DFT results

| crystal | space group | theory | remark | result |
|---|---|---|---|---|
| Hf$_4$ON | #14 | r2SCAN | - | magnetic moment 0.00 μB/formula unit |
| IrRhPt$_2$O$_8$ | #71 | SCAN | another spin order may be lower | total spin moment 1.14 μB per formula unit |
| antiperovskite Co$_3$ZnC | - | r2SCAN+SOC | other calculations of this phase find no net moment | total spin moment 3.75 μB per formula unit |
| Hf$_5$N$_6$ | #12 | r2SCAN | - | magnetic moment per formula unit 0.00 μB |
| Fe$_3$N$_2$ | #139 | LDA (VWN) | not the ground state | total magnetic moment 0.00 μB/formula unit |
| NaSr$_4$O$_4$F | #87 | PBEsol | - | magnetic moment per formula unit 0.00 μB |
| Sr2CdAs2 | Pmmn | HSE06 | - | net magnetic moment 0.00 μB/formula unit |
| Li$_{12}$SbAs$_3$ | #221 | HSE06 | - | total magnetic moment 0.00 μB/formula unit |
| Na$_2$LiScP$_2$ | #72 | HSEsol | - | net moment 0.00 μB/formula unit |
| Rb2Zn3SiP4 | Ibam | r2SCAN+rVV10 | - | total spin moment per formula unit 0.00 μB |
| Ta$_3$SiBi$_2$ | #12 | r2SCAN+rVV10 | - | net magnetic moment 0.00 μB per formula unit |
| VFeBi | #194 | PBEsol+SOC | doubtful; another spin order may be lower | magnetic moment 1.49 μB per formula unit |
| Rh5Si3 | Pbam | PBEsol | - | net magnetic moment 0.00 μB per formula unit |
| Ag$_4$Ta$_7$NbF$_{48}$ | #1 | r2SCAN+D4 | the magnetic order is undecided | magnetic moment per formula unit 4.00 μB |
| FeCoAl$_2$ | #139 | r2SCAN | - | net moment per formula unit 0.00 μB |
| KTcF$_5$ | #15 | r2SCAN | - | net moment 0.00 μB/formula unit |